First-principles data

Task: estimate the r²SCAN+rVV10 result for PdBiSb (space group Pmn21).
Answer: D(E_F) with spin-orbit interaction 0.45 per eV per atom

Task: estimate the r2SCAN meta-GGA result for rhombohedral Ca4ScTa3N8 (space group R-3m, no. 166).
Answer: D(E_F) with spin-orbit interaction 0.19 per eV per atom and cohesive energy per atom with spin-orbit coupling (SOC) 6.13 eV atom⁻¹

Q: What does r2SCAN meta-GGA give for rhombohedral Mg2HfFe9 (space group R-3m, no. 166)?
A: The D(E_F) with spin-orbit interaction is 0.63 per eV per atom and the cohesive energy per atom with spin-orbit coupling (SOC) is 4.16 eV atom⁻¹.

Q: What does r2SCAN meta-GGA give for V6IrGe (space group Pm-3)?
A: The D(E_F) with spin-orbit interaction is 0.98 per eV per atom.

Task: estimate the r2SCAN meta-GGA result for tetragonal La2RuPt3Ga4 (space group P-4m2, no. 115).
Answer: D(E_F) with spin-orbit interaction 0.47 per eV per atom

Q: What does r2SCAN meta-GGA give for tetragonal Sr2RhAu3In4 (space group P-4m2, no. 115)?
A: The D(E_F) with spin-orbit interaction is 0.48 per eV per atom.

Task: estimate the r2SCAN meta-GGA result for AgAu2In2 (space group P4/mbm).
Answer: D(E_F) with spin-orbit interaction 0.31 per eV per atom

Q: What does r²SCAN+rVV10 give for orthorhombic Ag2SbS3 (space group Imm2, no. 44)?
A: The D(E_F) with spin-orbit interaction is 0.24 per eV per atom.

Q: What does r2SCAN meta-GGA give for Y2Pd3PtAl2 (space group P3m1)?
A: The D(E_F) with spin-orbit interaction is 0.52 per eV per atom.

Task: estimate the r2SCAN meta-GGA result for tetragonal Zr2CuAu (space group P4mm, no. 99).
Answer: D(E_F) with spin-orbit interaction 0.54 per eV per atom

Task: estimate the r2SCAN meta-GGA result for YHfPd4Al2 (space group P-6m2).
Answer: D(E_F) with spin-orbit interaction 0.60 per eV per atom

Task: estimate the r2SCAN meta-GGA result for hexagonal CaAuAs (space group P6_3/mmc, no. 194).
Answer: D(E_F) with spin-orbit interaction 0.03 per eV per atom